Computed values

We ran r2SCAN meta-GGA on the (12-32) surface plane of rhombohedral Sr3CaGe8 [R32] and found that its surface energy is 0.67 J/m2.
We ran HSE06 hybrid DFT on the point defect Li_Mg in monoclinic MgCdTe2 [Cm] (2a site at (0.25, 0, 0.75)) (remark: further charges may be stable) and found that its transition level above valence band (+1/-1) is 0.13 eV and its transition level below conduction band (+1/-1) is 2.26 eV.
When monoclinic Tl2BaThSe4 [P2/m] is calculated with r2SCAN+rVV10, the energy above hull is 53 meV/atom, the cohesive energy is 4.52 eV/atom, the density is 6.88 g/cm³ and the formation energy with spin-orbit coupling is -1.471 eV/atom.
We ran r2SCAN meta-GGA on tetragonal Y2Cu2O2SeS [P4mm] and found that its elastic constant (C11) is 199 GPa, its elastic constant (C12) is 51.7 GPa, its elastic constant (C13) is 60.7 GPa, its elastic constant (C33) is 124 GPa, its elastic constant (C44) is 26.8 GPa and its elastic constant (C66) is 50.5 GPa.
We ran r2SCAN meta-GGA on tetragonal HfRh2Au [P4/mmm] and found that its states at Fermi level with spin-orbit coupling is 0.71 per eV per atom.
We ran r2SCAN meta-GGA on BaY5Zn6 [Cmmm] and found that its volume is 24.1 Å³/atom.
When triclinic Ag7Te6F31 [P1] is calculated with r2SCAN meta-GGA, the electrons per atom (filled shells, Ag 4d) is 10, the band centre from the valence band top (filled shells, Ag 4d) is -0.78 eV, the electrons per atom (filled shells, Te 5s) is 1.6, the band centre from the valence band top (filled shells, Te 5s) is -8.85 eV, the electrons per atom (filled shells, Te 5p) is 1.5 and the band centre from the valence band top (filled shells, Te 5p) is -5.88 eV.
We ran r2SCAN meta-GGA on MgAgSn2 [P4/mmm] and found that its permittivity at 633 nm (ε1) is -17 and its permittivity at 633 nm (ε2) is 24.